{"compound": "Fe5 Ga1", "space_group": "No. 12", "method": "DFT-PBEsol", "unit-cell volume (Z = 2) [Å³]": 136.0, "volume per atom [Å³]": 11.33}
{"compound": "Mg2 Ni2 Y1", "space_group": "No. 139", "method": "PET-OMat-S (machine-learned potential)", "unit-cell volume [Å³]": 182.9, "number of formula units Z": 2}
{"compound": "Ce1 Ir3 Si2", "space_group": "No. 74", "method": "DFT-PBE", "unit-cell volume [Å³]": 397.2, "number of formula units Z": 4, "volume per atom [Å³]": 16.55}
{"compound": "Ga3 U1", "space_group": "No. 221", "method": "DFT (r2SCAN)", "unit-cell volume (4 atoms) [Å³]": 77.08}
{"compound": "Ga4 Ir1 Ra1", "space_group": "No. 51", "method": "DFT (r2SCAN)", "unit-cell volume [Å³]": 266.6, "number of atoms in the cell": 12}
{"compound": "La7Pd3", "space_group": "P63mc", "method": "DFT (r2SCAN)", "unit-cell volume (20 atoms) [Å³]": 616.8}
{"compound": "As2 Ca1 Cu2 Mg1", "space_group": "No. 129", "method": "hybrid DFT (HSE06)", "unit-cell volume (12 atoms) [Å³]": 218.2}
{"compound": "Ba4 H15 K1 Li2 Ru2", "space_group": "No. 164", "method": "DFT (r2SCAN)", "unit-cell volume [Å³]": 311.5, "number of atoms in the cell": 24}
{"compound": "Ag1 F4 Li3", "space_group": "No. 221", "method": "DFT-PBEsol", "unit-cell volume [Å³]": 90.47, "number of atoms in the cell": 8}
{"compound": "La1 Mn2 O8 Sr3", "space_group": "No. 38", "method": "r2SCAN+U", "unit-cell volume (28 atoms) [Å³]": 370.4}
{"compound": "rhombohedral bismuth", "space_group": "No. 166", "method": "DFT (r2SCAN)", "unit-cell volume (hexagonal axes, 6 atoms) [Å³]": 219.3, "volume per atom [Å³]": 36.56}
{"compound": "S5 Ta2", "space_group": "No. 11", "method": "r2SCAN+rVV10", "unit-cell volume (14 atoms) [Å³]": 271.0, "volume per atom [Å³]": 19.36}